r2SCAN gives Rh3B (Cmcm, orthorhombic) a bulk modulus of 249 GPa.
r2SCAN gives ZnRu4Zr5 (P4/mmm, tetragonal) a bulk modulus of 171 GPa.
r2SCAN gives Zn4AgPd (C2/m, monoclinic) a bulk modulus of 117 GPa.
PBEsol gives BaKP (F-43m, cubic) a bulk modulus of 26 GPa.